Task: estimate the r2SCAN+U result for GdTiO3 (Pnma).
Answer: total spin moment 6.0 μB/formula unit

Task: estimate the r2SCAN+rVV10 result for orthorhombic TlPbPS4 (Pnma).
Answer: magnetic moment 0.00 μB/formula unit

Task: estimate the r2SCAN+rVV10 result for Sr2Hf3S8 (C2/m).
Answer: total spin moment 0.00 μB/formula unit

Task: estimate the r2SCAN+U result for tetragonal LiMg6NiO8 (I4/mmm).
Answer: net moment 1.00 μB/formula unit

Q: What does HSE12s give for cubic MnFe7 (Fm-3m)?
A: The total spin moment is 26.49 μB per formula unit.

Task: estimate the r2SCANh result for Ba8Sr8ZrTi15O48 (I4mm).
Answer: total magnetic moment 0.00 μB/formula unit

Task: estimate the r2SCAN+rVV10 result for trigonal FeRh2O5H (P-3m1).
Answer: net magnetic moment 0.00 μB per formula unit

Task: estimate the DFT (r2SCAN) result for orthorhombic CoAg5 (Cmmm) (remark: not the ground state).
Answer: total spin moment 1.95 μB/formula unit

Q: What does DFT-PBEsol give for monoclinic Zr2CoS4 (Cm)?
A: The total magnetic moment is 0.62 μB per formula unit.

Q: What does DFT (r2SCAN) give for orthorhombic Co3Rh3Pt2 (Pmmm)?
A: The magnetic moment per formula unit is 9.16 μB.

Task: estimate the DFT (r2SCAN) result for rhombohedral SbFeO3 (R3c) (remark: not the ground state).
Answer: total magnetic moment per formula unit 5.0 μB

Task: estimate the DFT (LDA) result for orthorhombic FeCoB2 (Amm2).
Answer: total spin moment 0.00 μB/formula unit